## löllingite (FeAs2)
LDA (VWN) results
computed band gap: 0.23 eV
experiment: band gap = 0.2 eV (marcasite/loellingite type, 300 to 550 K, thermal gap, from slope Eg/2kT, resistivity vs temperature)